First-principles data

We ran r2SCAN with HSE06 band edges on a missing S atom in ErCuS2 (Pnma) (growth environment most conducive to this defect, lattice site 4c (0.3, 0.25, 0.26)) (remark: further charges may be stable) and found that its formation energy with Fermi level at valence band top (charge +2) is 0.77 eV, its formation energy with Fermi level at valence band top (charge +1) is 2.18 eV, its formation energy with Fermi level at valence band top (charge 0) is 3.30 eV, its formation energy with Fermi level at valence band top (charge -1) is 6.08 eV and its formation energy with Fermi level at valence band top (charge -2) is 9.09 eV.